{"formula": "Ru2SmB2", "sg": "Fddd, orthorhombic", "case": "(010) surface plane, top layer B, then SmRu2", "xc": "r2SCAN", "outer atoms move out from slab middle (B) [Å]": -0.27}